DFT results

compound, space group, method, remark, result
Ti4Nb2In3N3, C2/c, DFT-r2SCAN, -, volume of the unit cell (48 atoms) 704.6 Å³; volume per atom 14.68 Å³
ZrCu7Al5, Imm2, DFT-r2SCAN, -, volume of the unit cell (26 atoms) 352.3 Å³
Mg2IrGe2, C2/m, DFT-r2SCAN, -, volume of the unit cell (Z = 4) 358.4 Å³; volume per atom 17.92 Å³
α-SnS, Pnma, DFT-PBE, -, volume of the unit cell 203.6 Å³; number of atoms in the cell 8
Ag5FCl4, I4/mmm, PET-OMAD-S (machine-learned potential), -, volume of the unit cell (Z = 2) 408.1 Å³
KAlF4, I-4m2, DFT-PBE, -, volume of the unit cell 201.4 Å³; number of atoms in the cell 12
PdNiGeSi, Pmn21, SevenNet-0 (machine-learned potential), doubtful: it relaxed to a cell whose proportions differ from the given one's by over 8%, volume of the unit cell 114.2 Å³; number of formula units Z 2
LaScSe2, R3m, PET-MAD-S 1.6 (machine-learned potential), -, volume of the unit cell (hexagonal axes) 294.3 Å³; number of formula units Z 3
SnPb3S4, Pm-3m, DFT (LDA), -, volume of the unit cell (Z = 1) 192.8 Å³
Ba2SrIn2P4, C2/m, PBE0, -, volume of the unit cell 506.8 Å³; number of atoms in the cell 18; volume per atom 28.15 Å³
K2CoO3, Imm2, r²SCAN+U, -, volume of the unit cell 634.7 Å³; number of atoms in the cell 36
delta3-MoN, -, DFT-PBE, -, volume of the unit cell 162.1 Å³; number of formula units Z 8; volume per atom 10.13 Å³